PBEsol predicts that Pd₂Ag₃ (P3̄m1) has a theoretical band gap of 0.00 eV.

HSE06 predicts that rubidium metatitanate (Rb₂TiO₃) (Cmcm) has a theoretical band gap of 5.23 eV.

r2SCAN+rVV10 gives RbTl₂Cr₃O₁₂ (C2/m) a theoretical band gap of 2.11 eV.

PBE predicts that Zr₂TiIn (P4/mmm) has a theoretical band gap of 0.00 eV.

B3LYP gives Zn2SSe (P-4m2) a theoretical band gap of 3.17 eV.

PBE gives GeSi₂N₄ (Cc) a theoretical band gap of 3.46 eV.

PBEsol gives Sr₂HfRuO₆ (I4/m) (+2.4% uniaxial deformation along [100]) a theoretical band gap of 0.00 eV.

r2SCAN+rVV10 predicts that Ge3SiAs4Se4 (Pnn2) has a theoretical band gap of 1.87 eV.

DD-r2SCANH with spin-orbit coupling predicts that TlCaZrF₇ (Cmcm) has a theoretical band gap of 8.47 eV.

DD-r2SCANH with spin-orbit coupling gives LiLuMo₂O₈ (I4̄) a theoretical band gap of 5.46 eV. As measured, LiLuMo2O8 (scheelite-type, I41/a) has a band gap of 3.58 eV.

HSE06@PBE predicts that NaPF6 (Fm-3m) (+4.5% biaxial strain in the (001) plane) has a theoretical band gap of 9.49 eV.

r2SCAN predicts that Zr3Ni (Cmcm) (no spin) has a theoretical band gap of 0.00 eV.